orthorhombic Ti2NbPt [Ama2] / r²SCAN+rVV10 / unit cell volume (Z = 4) 258.4 Å³
trigonal Nb2Mn [P-3m1] / r²SCAN / unit cell volume (6 atoms) 92.54 Å³